Computed values

delafossite CuScO2 (space group R-3m)
functional: HSE06 hybrid DFT
volume of the conventional unit cell (hexagonal axes, Z = 3): 153.4 Å³

RuSrBaO₄ (space group I4mm)
functional: r2SCAN meta-GGA
volume of the conventional unit cell: 200.9 Å³
number of atoms in the cell: 14

Au₃Ca₂Si (space group R3̄m)
functional: MS2
volume of the conventional unit cell (hexagonal axes): 356.5 Å³
number of formula units Z: 3

Sn2BiNbO6 (space group P4/mmm)
functional: DFT (PBE)
volume of the conventional unit cell (Z = 1): 153.9 Å³

Y2Pd6Al (space group C2/m)
functional: DFT (PBEsol)
volume of the conventional unit cell (Z = 2): 313.0 Å³

Ba(N3)2 (space group P21/m)
functional: r²SCANh
volume of the conventional unit cell (Z = 2): 226.7 Å³

CoLaO₃ (space group C2/c)
functional: HSE06 hybrid DFT
volume of the conventional unit cell: 226.4 Å³
number of atoms in the cell: 20

PbGeSiO₆ (space group P2)
functional: PET-OMat-S (machine-learned potential)
volume of the conventional unit cell: 161.6 Å³
number of formula units Z: 1

Mg₃HgO₄ (space group P4̄m2)
functional: optB88-vdW
volume of the conventional unit cell: 109.4 Å³
number of atoms in the cell: 8

PdNiCo₂Hf₄ (space group Pmm2)
functional: DFT (PBEsol)
volume of the conventional unit cell (Z = 2): 256.5 Å³
volume per atom: 16.03 Å³

VMo₂Ti (space group F4̄3m)
functional: OFR2
volume of the conventional unit cell: 238.7 Å³
number of atoms in the cell: 16
volume per atom: 14.92 Å³

ScGaLi₂O₄ (space group I4̄)
functional: MACE-MPA-0 (machine-learned potential)
volume of the conventional unit cell: 192.1 Å³
number of atoms in the cell: 16